When cubic LiZrIrPb (space group F4̄3m, #216) is calculated with MS2, the unit-cell volume is 274.8 Å³ and the number of formula units Z is 4.

We ran r2SCAN+SOC on orthorhombic TaTiGe (space group Fmmm, #69) and found that its unit cell volume is 394.6 Å³, its number of atoms in the cell is 24 and its volume per atom is 16.44 Å³.

When wurtzite ZnTe (space group P63mc) is calculated with DFT-PBEsol, the unit cell volume (Z = 2) is 111.1 Å³ and the volume per atom is 27.79 Å³.

We ran PET-OMat-S (machine-learned potential) on rhombohedral WTiSi₂ (space group R3̄m, #166) and found that its unit cell volume (hexagonal axes) is 193.4 Å³, its number of atoms in the cell is 12 and its volume per atom is 16.11 Å³.